Simulation summary

| compound | space group | functional | states at Fermi level with spin-orbit coupling [per eV per atom] |
|---|---|---|---|
| rhombohedral La1 Mg1 Pd4 Sb2 | No. 166 | r2SCAN meta-GGA | 0.38 |
| tetragonal Hf4 Ir1 Pd1 | No. 124 | r2SCAN meta-GGA | 0.95 |
| monoclinic In3 Ir2 Y2 | No. 12 | r2SCAN meta-GGA | 0.46 |
| monoclinic Pt1 Se1 Te1 | No. 11 | r2SCAN+rVV10 | 0.32 |